Computed values

Formula; Space group; Theory; Result
tetragonal Ag1 Al1 Hg2 Te4; I-42m; HSEsol; volume of the conventional unit cell (Z = 2) 509.1 Å³
rhombohedral Al2 As5 Ga3; R3m; DFT-r2SCAN; "volume of the conventional unit cell (hexagonal axes) 684.5 Å³; number of formula units Z 3"